First-principles data

Fe₁₀Pd₁₇Al₃ (space group Cmmm, No. 65)
functional: r²SCAN
conventional cell volume (Z = 2): 840.0 Å³